First-principles data

We ran r²SCAN on AgPbCu2Pd3O8 (C2/m) and found that its volume of the conventional unit cell is 434.4 Å³, its number of formula units Z is 2 and its volume per atom is 14.48 Å³. When Ti$_{2}$AlSi$_{3}$ (Amm2) is calculated with r²SCAN, the volume of the unit cell (Z = 2) is 174.4 Å³ and the volume per atom is 14.53 Å³.